Calculated properties

* C$_{16}$H$_{13}$NO$_5$ (P$\bar{1}$): HSE06 calculated band gap 2.32 eV